Computed values

r2SCAN meta-GGA predicts that Hf2ZnAs (P21/m) has a free-carrier plasma frequency of 3.80 eV, an rms Fermi velocity ⟨v_F²⟩^(1/2) of 4.80 ×10⁵ m/s, a ρ$_{0λ}$ product of 17.1 ×10⁻¹⁶ Ω m², a minimum unscreened plasma frequency of 2.56 eV, a plasma frequency along the direction where it is highest of 5.05 eV and a best-axis ρλ of 9.81 ×10⁻¹⁶ Ω m². r2SCAN meta-GGA predicts that Cu$_4$RuY$_5$ (P4/mmm) has a free-carrier plasma frequency of 4.35 eV, an rms Fermi velocity ⟨v_F²⟩^(1/2) of 4.92 ×10⁵ m/s, a ρ$_{0λ}$ product of 13.7 ×10⁻¹⁶ Ω m², a minimum unscreened plasma frequency of 4.11 eV, a plasma frequency along the direction where it is highest of 4.46 eV and a best-axis ρλ of 12.3 ×10⁻¹⁶ Ω m². r2SCAN meta-GGA predicts that Zn$_2$CoLa (R3m) has a free-carrier plasma frequency of 1.87 eV, an rms Fermi velocity ⟨v_F²⟩^(1/2) of 2.08 ×10⁵ m/s, a ρ$_{0λ}$ product of 31.6 ×10⁻¹⁶ Ω m², a minimum unscreened plasma frequency of 1.86 eV, a plasma frequency along the direction where it is highest of 1.90 eV and a best-axis ρλ of 30.6 ×10⁻¹⁶ Ω m². r2SCAN meta-GGA gives Zn$_{16}$AuY$_2$ (R3m) a free-carrier plasma frequency of 3.82 eV, an rms Fermi velocity ⟨v_F²⟩^(1/2) of 5.85 ×10⁵ m/s, a ρ$_{0λ}$ product of 21.4 ×10⁻¹⁶ Ω m², a minimum unscreened plasma frequency of 3.69 eV, a plasma frequency along the direction where it is highest of 3.89 eV and a best-axis ρλ of 20.1 ×10⁻¹⁶ Ω m².